Calculated properties

Formula & Space group & Method & Result \\
\hline
PaNi & Cmcm, #63 & r²SCAN & unit cell volume 146.1 Å³; number of formula units Z 4 \\
Al$_3$Ti$_4$Ta$_2$NbO$_{20}$ & Pnc2, #30 & r²SCAN & cell volume V (60 atoms) 610.2 Å³; volume per atom 10.17 Å³ \\
CuAlSTe & P1, #1 & MACE-MPA-0 (machine-learned potential) & cell volume 373.0 Å³; number of formula units Z 4 \\
Pd$_3$Cu & Cmmm, #65 & GGA-PBEsol & unit cell volume (8 atoms) 111.3 Å³; volume per atom 13.91 Å³ \\
PdCu$_6$Zn$_2$ & C2/m, #12 & r²SCAN & unit cell volume 220.9 Å³; number of formula units Z 2 \\
Ga$_3$Al$_3$N$_2$Sb$_4$ & P3m1, #156 & DFT-LDA & unit cell volume 265.5 Å³; number of formula units Z 1; volume per atom 22.13 Å³ \\
BaRa$_2$Al$_3$Si$_3$H$_3$ & R3, #146 & r²SCAN & volume of the unit cell (hexagonal axes, 36 atoms) 795.2 Å³; volume per atom 22.09 Å³ \\
K$_2$SeO$_3$ & P-3, #147 & r2SCAN+rVV10 & conventional cell volume 220.4 Å³; number of formula units Z 2 \\
Al5Ga3As6Sb2 & Cm & r²SCAN & unit cell volume 780.6 Å³; number of formula units Z 2 \\
rocksalt MgS & Fm-3m, #225 & GGA-PBEsol & volume of the conventional unit cell 139.0 Å³; number of atoms in the cell 8; volume per atom 17.37 Å³ \\
half-Heusler ErNiBi & F-43m, #216 & GGA-PBEsol & unit cell volume (12 atoms) 260.5 Å³ \\
ordered ZnGe$_{0.5}$Si$_{0.5}$As$_2$ & I-42m, #121 & GGA-PBEsol & conventional cell volume 349.1 Å³; number of atoms in the cell 16 \\